{"compound": "Ni₂CuPtFe", "space_group": "No. 6", "method": "GGA-PBEsol", "density of states within about 0.4 eV of the Fermi level [states/eV per atom]": 1.165, "spin polarisation near the Fermi level [%]": -42.96, "largest spin moment on one atom [μB]": 2.706, "energy of mixing from FePtNi3 and FePtCu3 in the R3m structure [meV/atom]": 16.63}